formula	functional	remark	result
Fm-3m Al(100) on I4/mcm TlInTe2(100), fit 3	r2SCAN+rVV10 with HSE06 band edges	this method failed a lab check: a barrier's change between two metals on one substrate	n-type SBH 0.227 eV; p-type SBH 0.686 eV
Zn-Sn-Hf-O glass (cation ratio Zn:Sn:Hf = 43:40:17)	r2SCAN+rVV10	a learned potential made the glass	specific mass 6.92 g/cc